elpasolite Rb2KBiF6, (110) surface plane, 2 F termination above Rb2KBiF2, from the bulk band edges / r²SCAN / valence band maximum below the vacuum level 5.94 eV